Calculated properties

Gd2 Hf1 O4 Pt1 (P4/mmm) by PBE => net magnetic moment 0.00 μB per formula unit
Li1 Se2 Ta1 (P-6m2) by r2SCAN => net magnetic moment 0.00 μB per formula unit
N3 Ti2 Zr1 (Fddd) by r2SCAN => net magnetic moment 0.00 μB per formula unit
AuGa2Te4 (R-3m) by optB86b-vdW => net magnetic moment 0.00 μB per formula unit
Cr1 Fe1 Ta2 (P4/mmm) by PBEsol => net magnetic moment 0.21 μB per formula unit
LaNi2GaGe (I4mm) by r2SCAN => net magnetic moment 0.00 μB per formula unit
Eu4OCl6 (P63mc) by r²SCAN+rVV10 => net magnetic moment 28.00 μB per formula unit
Na2H4Te2O7 (P-1) by r²SCAN+rVV10 => net magnetic moment 0.00 μB per formula unit